DFT results

tetragonal Tl2MgF4 (I4/mmm) by r²SCAN → theoretical lowest direct energy gap with spin–orbit effects 3.82 eV
rhombohedral ScWN3 (R3c) by r²SCAN → theoretical lowest direct energy gap with spin–orbit effects 1.74 eV
orthorhombic K2LiHgCl5 (Cmc2_1) by r2SCAN+rVV10 → theoretical lowest direct energy gap with spin–orbit effects 3.00 eV
monoclinic TlCeS2Cl (P2_1/m) by r2SCAN+rVV10 → theoretical lowest direct energy gap with spin–orbit effects 0.90 eV